Simulation summary

In9Rh2Ba (P6/mmm, No. 191) | r2SCAN meta-GGA | real part of the dielectric function at 633 nm -7.4 | imaginary part of the dielectric constant at a wavelength of 633 nm 29
ScAlB4 (Pbam) | r2SCAN meta-GGA | real part of the dielectric function at 633 nm 0.99 | imaginary part of the dielectric constant at a wavelength of 633 nm 11
SnAuY (P63mc, No. 186) | r2SCAN meta-GGA | real part of the dielectric function at 633 nm 20 | imaginary part of the dielectric constant at a wavelength of 633 nm 30
LaSb3 (C2/m, No. 12) | r²SCAN+rVV10 | real part of the dielectric function at 633 nm 2.5 | imaginary part of the dielectric constant at a wavelength of 633 nm 24